First-principles data

Fr2GeCl4 (#139) was studied in r²SCAN+rVV10, where its unit cell volume (14 atoms) equals 479.2 Å³.

Within RPBE, Ba2YGaTe5 (#36) is found to have a cell volume (Z = 4) of 1389 Å³.